Simulation summary

vdW-DF2 predicts that AlCV2 MAX phase has a cell volume (Z = 2) of 100.2 Å³.

SevenNet-l3i5 (machine-learned potential) predicts that Fe3Sn (P63/mmc) has a cell volume V (8 atoms) of 111.4 Å³.

r2SCAN+rVV10 predicts that Ca3MgTe4 (Cmmm) has a unit cell volume of 490.2 Å³ and a number of atoms in the cell of 16.

DFT (PBEsol) predicts that Al3Ru5 (Cmmm) (remark: not the ground state) has a unit cell volume (16 atoms) of 214.3 Å³ and a volume per atom of 13.39 Å³.

non-SCC DFTB (tight binding) gives 21R-SiC (R3m) a conventional cell volume (hexagonal axes, 42 atoms) of 442.7 Å³ and a volume per atom of 10.54 Å³.

r2SCAN+U gives AlBa2O16Sr6V3 (P-1) a cell volume of 756.0 Å³ and a number of formula units Z of 2.

TM predicts that Al6ScTi (Fm-3m) has a unit cell volume of 514.3 Å³, a number of formula units Z of 4 and a volume per atom of 16.07 Å³.

r2SCAN+rVV10 predicts that Cs3NdAc2Te6 (C2/m) has a conventional cell volume (24 atoms) of 1058 Å³.

MS-PBEl gives AlAuS2 (R-3m) a unit-cell volume (hexagonal axes) of 235.5 Å³ and a number of atoms in the cell of 12.

r2SCAN+U gives CrGaMo2O8 (Immm) a unit cell volume (Z = 2) of 253.7 Å³.

PET-OMAD-S (machine-learned potential) predicts that Cd3Mg2STe4 (Cm) has a cell volume V of 632.2 Å³ and a number of formula units Z of 2.

DFT (PBEsol) predicts that MnTe2Zn (P-4m2) (remark: not the ground state) has a volume of the unit cell of 115.6 Å³ and a number of formula units Z of 1.

r2SCAN+rVV10 gives MgS3Te (P63) a conventional cell volume (10 atoms) of 240.9 Å³ and a volume per atom of 24.09 Å³.

DFT (r2SCAN) predicts that BaNiPb2 (Cmcm) has a unit cell volume (16 atoms) of 453.2 Å³.

hybrid DFT (HSE06) predicts that As2Ga3InSb2 (Amm2) has a unit-cell volume (16 atoms) of 434.9 Å³.

r2SCAN+rVV10 predicts that I2Sr (P63/m) has a conventional cell volume (18 atoms) of 892.4 Å³.

MACE-MPA-0 (machine-learned potential) predicts that α-cristobalite GeO2 (P41212) has a conventional cell volume of 193.2 Å³ and a number of formula units Z of 4.

PET-OMat-S (machine-learned potential) gives Ga2In3N7Sc2 (I4mm) a unit cell volume (Z = 2) of 331.2 Å³.

r2SCAN+D3(BJ) gives OsHBr6 (C2/m) a volume of the conventional unit cell (Z = 2) of 431.2 Å³ and a volume per atom of 26.95 Å³.

DFT (PBE) predicts that orthorhombic tridymite (SiO2) (C2221) has a conventional cell volume (24 atoms) of 377.1 Å³ and a volume per atom of 15.71 Å³.

PET-OMat-S (machine-learned potential) gives Br5NiRb2 (I4mm) a unit cell volume of 572.9 Å³, a number of atoms in the cell of 16 and a volume per atom of 35.81 Å³.

r2SCAN+rVV10 gives CsFeO4P (Pnma) a unit cell volume (28 atoms) of 471.0 Å³.

r2SCAN+rVV10+SOC predicts that O2Zr (C2/m) has a unit cell volume of 266.0 Å³ and a number of formula units Z of 6.

DFT (PBEsol) gives AgCoS2 (R-3m) a unit-cell volume (hexagonal axes) of 198.5 Å³, a number of formula units Z of 3 and a volume per atom of 16.54 Å³.

DFT (r2SCAN) predicts that Na6Au2Zn (C2/m) has a cell volume (18 atoms) of 482.8 Å³ and a volume per atom of 26.82 Å³.

DFT (r2SCAN) predicts that HfMg3Sc6Ti2 (Cmmm) has a cell volume V (Z = 2) of 540.8 Å³.

DFT (PBEsol) predicts that CoMn2MoO6 (R3) has a unit cell volume (hexagonal axes) of 277.5 Å³ and a number of atoms in the cell of 30.

r2SCAN+rVV10 predicts that As2La3Sb (P-3m1) has a volume of the unit cell (Z = 1) of 186.8 Å³.

DFT (PBEsol) predicts that CrFrTe2 (R-3m) has a unit cell volume (hexagonal axes) of 380.7 Å³ and a number of formula units Z of 3.

r2SCAN+U predicts that GeMo2O5 (C2/c) has a unit-cell volume (Z = 4) of 361.3 Å³.

SevenNet-0 (machine-learned potential) gives Hf7Rh6 (R-3m) a conventional cell volume (hexagonal axes, 39 atoms) of 703.0 Å³.

DFT (r2SCAN) predicts that Sc2Se3 (R-3) has a unit cell volume (hexagonal axes) of 1470 Å³ and a number of atoms in the cell of 60.